First-principles data

HSE06 run on CdUO4 (space group R-3m) (remark: with a line 83% as strong at 701 cm⁻¹) finished: position of the strongest Raman peak (HSE06) = 526 cm⁻¹